DFT results

[r2SCAN meta-GGA] Li3Zn2SbO6 (C2/m): unit cell volume = 230.9 Å³, number of atoms in the cell = 24
[r2SCAN meta-GGA] TcCrCaSrO6 (P2_1): cell volume V (20 atoms) = 229.6 Å³, volume per atom = 11.48 Å³
[SevenNet-0 (machine-learned potential)] GeSc2STe3 (Imm2) (remark: doubtful: it relaxed to a cell whose proportions differ from the given one's by over 8%): conventional cell volume = 394.5 Å³, number of formula units Z = 2, volume per atom = 28.18 Å³
[r2SCAN meta-GGA] Zn3CuZr2 (P6/mmm): unit-cell volume (Z = 2) = 200.0 Å³
[rSCAN] PbHgTe2 (R-3m): conventional cell volume (hexagonal axes) = 379.0 Å³, number of atoms in the cell = 12, volume per atom = 31.58 Å³
[DFT (PBEsol)] ikunolite (Bi4S3) (R-3m): unit cell volume (hexagonal axes, 21 atoms) = 574.5 Å³
[EAM (force field)] Cu3Ag5 (P2/m): unit cell volume = 123.6 Å³, number of formula units Z = 1, volume per atom = 15.44 Å³
[r2SCAN meta-GGA] Pb4Pd15Hf (P4/mmm): unit cell volume = 333.2 Å³, number of atoms in the cell = 20
[HSEsol] Sn16Zn15IrSb32 (P-4): unit cell volume = 1969 Å³, number of formula units Z = 1
[r2SCAN meta-GGA] AlN: volume of the conventional unit cell = 41.55 Å³, number of atoms in the cell = 4
[DFT (PBE)] CaZrN2 (I41/amd): volume of the conventional unit cell (16 atoms) = 212.3 Å³
[r2SCAN meta-GGA] BeSiO3 (Cc): unit-cell volume (Z = 4) = 210.6 Å³, volume per atom = 10.53 Å³
[r2SCAN meta-GGA] Ca3GeO (Imma): unit cell volume (Z = 4) = 417.0 Å³
[HSE06 hybrid DFT] ordered MnIn0.5Ga0.5 (P4/mmm): conventional cell volume (4 atoms) = 73.12 Å³
[PET-OMat-S (machine-learned potential)] AlGaNAs (P3m1): unit cell volume = 68.20 Å³, number of formula units Z = 1
[MS2] ordered Al0.75In0.25Sb (P-43m): unit-cell volume = 244.6 Å³, number of atoms in the cell = 8, volume per atom = 30.58 Å³
[r2SCAN+U] KLi2MoF6 (C2): volume of the unit cell (Z = 2) = 296.4 Å³
[SevenNet-l3i5 (machine-learned potential)] SnCoLa3 (Pm-3m): cell volume = 155.0 Å³, number of formula units Z = 1
[PET-MAD-S 1.6 (machine-learned potential)] Pd8As2P (C2/m): unit-cell volume = 332.5 Å³, number of formula units Z = 2
[r2SCAN meta-GGA] Fr2Li3GaO4 (Ibam): conventional cell volume (40 atoms) = 623.6 Å³
[MACE-MPA-0+D3(BJ) (machine-learned potential)] LaBiO2S (I4mm): volume of the conventional unit cell = 183.0 Å³, number of atoms in the cell = 10
[DFT (PBEsol)] SnZnPd2La2 (Pc): unit cell volume = 273.6 Å³, number of formula units Z = 2, volume per atom = 22.80 Å³
[HSE06 hybrid DFT] Ag2In2STeSe2 (C2): volume of the conventional unit cell = 459.5 Å³, number of atoms in the cell = 16, volume per atom = 28.72 Å³
[HSE06 hybrid DFT] ULu2PbO8 (I-4m2): volume of the unit cell (24 atoms) = 288.7 Å³
[r2SCAN meta-GGA] WBe2C2 (P-3m1): unit cell volume (Z = 1) = 40.95 Å³, volume per atom = 8.190 Å³
[r2SCAN meta-GGA] TaON (P2_13): unit cell volume = 125.5 Å³, number of formula units Z = 4, volume per atom = 10.46 Å³
[HSE06 hybrid DFT] Pd7Ti (I4/mmm): unit cell volume = 237.5 Å³, number of atoms in the cell = 16, volume per atom = 14.85 Å³
[r2SCAN meta-GGA] Al8Ni5Na5O24 (Amm2): unit cell volume (Z = 2) = 871.1 Å³, volume per atom = 10.37 Å³
[DFT (PBEsol)] CoFe (R-3m): unit cell volume (hexagonal axes) = 64.43 Å³, number of atoms in the cell = 6
[HSE06 hybrid DFT] MgCaGeO4 (Pnma): cell volume = 359.5 Å³, number of atoms in the cell = 28
[r2SCAN+U] MoMn2O6 (P312): conventional cell volume = 97.83 Å³, number of atoms in the cell = 9
[DFT (PBEsol)] Na3BaTl2 (P6/mmm): unit cell volume (Z = 1) = 195.2 Å³, volume per atom = 32.53 Å³